First-principles data

crystal & symmetry & method & remark & result \\
\hline
BrI & Cmcm & PET-MAD-S 1.6+D3(BJ) (machine-learned potential) & - & unit-cell volume 290.7 Å³; number of atoms in the cell 8; volume per atom 36.33 Å³ \\
In$_2$S$_3$ & C2/m & PBEsol & - & volume of the unit cell 455.7 Å³; number of formula units Z 4 \\
Ti$_5$Co & P4/mmm & EAM (force field) & - & unit cell volume 99.73 Å³; number of atoms in the cell 6 \\
2H-WS$_2$ & - & GFN1-xTB (tight binding) & doubtful: it relaxed to a cell whose proportions differ from the given one's by over 8% & unit cell volume 102.5 Å³; number of formula units Z 2 \\